Simulation summary

Formula  Symmetry  Case  Functional  Result
Li₂Ni₃O₅  C2/m  -  r2SCAN+U  heat of formation -1.44 eV/atom
BaAcPd₂P₂  P3̄m1  -  r2SCAN meta-GGA  L* 70; CIELAB a* (+ red, − green) -3; b* 20; CIELAB chroma C* 20
Ba2Pd3Ga4Ge  P-4m2  -  r2SCAN meta-GGA  Ba 5p orbital occupancy per atom 5.9; centroid of the occupied Ba 5p PDOS (E_F = 0) -13.41 eV; Pd 4d orbital occupancy per atom 9.4; centroid of the occupied Pd 4d PDOS (E_F = 0) -3.17 eV; Ga 4s orbital occupancy per atom 1.3; centroid of the occupied Ga 4s PDOS (E_F = 0) -6.10 eV
Nb₄Cu₃  Cmmm  Hf_Nb defect (15-fold site), 1 out of 16  DFT (PBEsol)  N(E) within ~0.4 eV of E_F 0.882 states/eV per atom
SrCo₄O₈  C2/m  temperature: 600 K  r2SCAN+U  phononic part of the thermal conductivity 11 W/(m·K); κ_L (isotopically pure) 11 W/(m·K); lattice thermal conductivity including grain-boundary scattering (100 nm grains) 9.6 W/(m·K); lattice thermal diffusivity 3.8 mm²/s; C_V per unit volume 3.04 MJ/(m³ K); anharmonic phonon linewidth as a percentage of phonon frequency (weighted by heat capacity) 1.4
SrIr2O6  C2/m  (111) surface  r2SCAN meta-GGA  surface formation energy 0.91 J/m²
Pbcn BiVO4(010) on P63mc ZnO(10-10)  -  -  r2SCAN+rVV10  separation work 0.946 J/m²; shortest interatomic distance across the interface 2.05 Å; interface dipole 0.399 eV
Li2Ba2UN4  C2/m  -  r2SCAN meta-GGA  heat of formation -1.03 eV/atom